Calculations on the Sr vacancy ($\mathrm{V_{Sr}}$) in monoclinic Sr$_9$Cu$_2$Zn$_4$O$_{14}$ (C2/m) (site 4i at 0.19 0 0.07) with r²SCAN with HSE06 band edges (remark: further charges may be stable) yield a (−/2−) defect level above the top of the valence band of 1.41 eV and a (−/2−) defect level below the bottom of the conduction band of 2.22 eV.

With r²SCAN+SOC, we obtain for monoclinic Ba$_6$TeSe$_2$S$_3$ (C2/m) a relaxation-time-normalized electrical conductivity of the undoped crystal at 900 K of 4.4e-05 ×10¹⁸ per Ω m s.

Calculations on rhombohedral Mg$_2$Hg$_2$ZnS$_5$ (R3m) with LAK (remark: doubtful: it includes the strain energy of another functional's geometry) yield a ΔE$_f$ of -0.90 eV/atom.

Calculations on orthorhombic vanadium(II) iodide (VI$_2$) (Pnnm) with r²SCAN+U+rVV10 yield an energy by which the lowest altermagnetic ordering is favored over its best non-AM competitor of -10.1 meV per magnetic atom.